DFT results

Sn2Hf8Sc2N9 in P4/mmm, no. 123 was studied in r²SCAN (remark: the magnetic order is undecided), where its largest atomic moment equals 0.43 μB, its magnetisation equals 0.02 T, its size of the spin polarisation at Fermi level equals 17 % and its lead of parallel spins over the best other order equals 1 meV per magnetic atom.